Simulation summary

Crystal & Symmetry & Method & Remark & Net magnetic moment [μB per formula unit] \\
\hline
Ti$_{2}$WMoCo$_{8}$ & P3m1 & DFT-PBEsol & another spin order may be lower & 4.85 \\
ScHfFeIr & F-43m & DFT (r2SCAN) & - & 0.00 \\
Rh$_{2}$CrGe & I4/mmm & DFT (r2SCAN) & - & 0.00 \\
Ba$_{2}$Pt$_{3}$ & P-3m1 & DFT (r2SCAN) & - & 0.00 \\
Mg$_{2}$Zn$_{2}$TeSe$_{3}$ & Amm2 & r2SCAN+rVV10 & - & 0.00 \\
Cr$_{22}$VReO$_{72}$ & Cm & r2SCAN+rVV10 & - & 0.00 \\
ZnBeAlF$_{7}$ & P2$_{1}$/m & DFT (r2SCAN) & - & 0.00 \\
Rb2NiF5 & P4/mmm & r2SCAN+U & - & 0.00 \\
UCoAs2 & P4/nmm & DFT-PBEsol & - & 1.92 \\
ThCo$_{3}$Ni$_{2}$ & P6/mmm & DFT (r2SCAN) & - & 0.00 \\
PuIn$_{2}$ & Cmmm & optB86b-vdW & not the ground state & 0.00 \\
Rh$_{4}$GeTe$_{7}$ & R3 & optB86b-vdW & - & 0.00 \\
Eu$_{2}$RhIr & Fm-3m & DFT (r2SCAN) & - & 12.98 \\
GaMoTe$_{2}$ & P-1 & r2SCAN+rVV10 & - & 0.00 \\
KBa2LaPd4 & P21/m & DFT (r2SCAN) & - & 0.00 \\
PdPt$_{3}$As$_{5}$P$_{3}$ & R3 & DFT (r2SCAN) & - & 0.00 \\
LaRhIn & P-62m & DFT (r2SCAN) & - & 0.00 \\
Ni$_{7}$Cu$_{2}$ & P-31m & LDA (VWN) & - & 3.40 \\
MnPd$_{3}$PtNi$_{3}$ & P-4m2 & TASK & doubtful; another spin order may be lower & 7.26 \\
CeZnPb & P63/mmc & HISS & another spin order may be lower & 1.24 \\
Li4BeFeN4 & I222 & DFT (r2SCAN) & - & 0.00 \\
SnV$_{2}$O$_{6}$ & P-31m & DFT (r2SCAN) & - & 2.00 \\
Zr3V2Ga6 & Pmmn & DFT (r2SCAN) & - & 0.00 \\
orthorhombic yttrium nickelate & - & DFT (LDA) & - & 0.67 \\